Computed values

At the r2SCAN+U level, Na2Mn3Cl8 in No. 166 shows a minimum Mn–Cl interatomic distance of 2.55 angstrom and a minimum Na–Cl interatomic distance of 2.81 angstrom. According to r²SCAN, InAsF6 in No. 148 has a minimum As–F interatomic distance of 1.74 angstrom and a minimum In–F interatomic distance of 2.96 angstrom.